Calculations on CrPS3Te in No. 12 (T = 300 K) with r2SCAN+rVV10 yield an a-axis κ_ph within one 100 nm crystallite of 4.4 W/(m K), a b-axis lattice thermal conductivity of a single 100 nm grain of 3.5 W/(m K) and a lattice thermal conductivity along the c axis within a single 100 nm grain of 0.70 W/(m K).

With r2SCAN, we obtain for magnesium sulfide in No. 160 (T = 600 K) an a-axis κ_ph within one 100 nm crystallite of 9.6 W/(m K), a b-axis lattice thermal conductivity of a single 100 nm grain of 9.6 W/(m K) and a lattice thermal conductivity along the c axis within a single 100 nm grain of 7.7 W/(m K).

With r2SCAN, we obtain for Al2BiO8Sb in No. 65 (T = 600 K) an a-axis κ_ph within one 100 nm crystallite of 7.8 W/(m K), a b-axis lattice thermal conductivity of a single 100 nm grain of 5.7 W/(m K) and a lattice thermal conductivity along the c axis within a single 100 nm grain of 8.6 W/(m K).

With r2SCAN+rVV10, we obtain for IrSe2F in R3m (at 300 K) an a-axis κ_ph within one 100 nm crystallite of 7.9 W/(m K), a b-axis lattice thermal conductivity of a single 100 nm grain of 7.9 W/(m K) and a lattice thermal conductivity along the c axis within a single 100 nm grain of 0.53 W/(m K).